First-principles data

Compound  Space group  Case  Functional  Remark  Result
ordered Hg₀.₅Zn₀.₅Br₂  #88  -  HSE06  -  theoretical bandgap energy 3.0 eV
Na3Cd2TcO6  C2/m  -  r2SCAN  -  electron effective mass along b 2.7 m₀; electron effective mass along the a axis 3.4 m₀; out-of-plane (⊥ ab) electron effective mass m* 42 m₀
LaAuSnTe₃  #63  -  r2SCAN+rVV10  -  principal EFG component V_zz at the La site -5.30 ×10²¹ V/m²; electric field gradient asymmetry η at the lanthanum nucleus 0.27; magnitude of e²qQ/h at the La site 26.4 MHz; highest ν_NQR(La) 5.61 MHz; principal EFG component V_zz at the Sn site 4.78 ×10²¹ V/m²; electric field gradient asymmetry η at the tin nucleus 0.75
ordered Sr₂.₅Ca₂.₅Mg  #12  -  r2SCAN  -  Drude plasma frequency 2.63 eV; rms band velocity at the Fermi level 3.22 ×10⁵ m/s; product of resistivity and mean free path 24.8 ×10⁻¹⁶ Ω m²; lowest plasma frequency ω_p 2.43 eV; max. plasma freq. 2.85 eV; resistivity scaling figure of merit ρλ for the best axis 21.4 ×10⁻¹⁶ Ω m²
amorphous Bi57Si31Zn12 oxide  -  -  r2SCAN with HSE06's shift  a learned potential made the glass  theoretical Tauc gap 3.696 eV; index of refraction at 633 nm 2.121
CuSiP2  I-42d  -  r2SCAN  -  magnetization M 0.0 Bohr magnetons per atom
β-KBiP₂Se₆  -  -  r2SCAN+rVV10  -  mean phonon frequency ⟨ω⟩ for K atoms 105 cm^-1; mean phonon frequency ⟨ω⟩ for Bi atoms 62 cm^-1; mean phonon frequency ⟨ω⟩ for P atoms 375 cm^-1; mean phonon frequency ⟨ω⟩ for Se atoms 131 cm^-1
C₂₈H₂₀N₂O₄  #15  at p = 1.5 GPa  rVV10  without LO-TO splitting  highest optical phonon frequency at Γ 3200 cm^-1
ordered In₀.₈₇₅Ga₀.₁₂₅As  #216  -  HSE06+D3  -  magnetization M 0.0 Bohr magnetons per atom
ScPdZnAl  #216  -  r2SCAN  -  nearest-neighbour Pd–Al distance 2.75 Å; nearest-neighbour Sc–Pd distance 2.75 Å; nearest-neighbour Sc–Zn distance 2.75 Å
TiS₅  #63  -  r2SCAN+rVV10  may be too low, without LO-TO splitting  highest phonon frequency ω_max 557 cm^-1
Ta₂Se₃S₆  #2  -  r2SCAN+rVV10  -  volume per atom 25 A^3/atom